Formula  Space group  Method  Result
monoclinic Y6GeSi2Se3  C2/m  DFT (r2SCAN)  interband contribution to ε2 at 3 eV 8.0; interband contribution to ε2 at 5 eV 7.0
ThPt2B2C  I4/mmm  DFT (r2SCAN)  thorium 6d occupation number per atom 2.4; occupied Th 6d band center relative to the Fermi level -3.76 eV; thorium 5f occupation number per atom 0.6; occupied Th 5f band center relative to the Fermi level -2.36 eV; platinum 5d occupation number per atom 8.7; occupied Pt 5d band center relative to the Fermi level -4.61 eV